Q: What does DFT (PBEsol) give for Rb2Sn2PSb in P3m1?
A: The volume of the conventional unit cell is 205.1 Å³ and the number of atoms in the cell is 6.

Task: estimate the r2SCAN+rVV10 result for LiB₃₂N₃₂ in P-3m1, no. 164.
Answer: volume of the conventional unit cell 566.2 Å³ and number of formula units Z 1

Q: What does optB88-vdW give for elemental ruthenium in Fm-3m, no. 225?
A: The volume of the conventional unit cell (4 atoms) is 55.85 Å³.

Task: estimate the MACE-MPA-0 (machine-learned potential) result for NaLaHf₂O₆ in Imm2, no. 44.
Answer: volume of the conventional unit cell 268.8 Å³ and number of atoms in the cell 20

Q: What does PBE0 give for monticellite (calcium magnesium orthosilicate) in Pnma, no. 62?
A: The volume of the conventional unit cell (28 atoms) is 341.0 Å³.

Q: What does r2SCAN meta-GGA give for Li2MnV2S6 in C2/m?
A: The volume of the conventional unit cell is 377.3 Å³ and the number of atoms in the cell is 22.

Task: estimate the r2SCAN meta-GGA result for SrSi6N8 in Imm2.
Answer: volume of the conventional unit cell 352.2 Å³, number of atoms in the cell 30 and volume per atom 11.74 Å³

Q: What does MACE-MPA-0 (machine-learned potential) give for Ta3VCo2 in Fmm2?
A: The volume of the conventional unit cell (Z = 4) is 360.2 Å³ and the volume per atom is 15.01 Å³.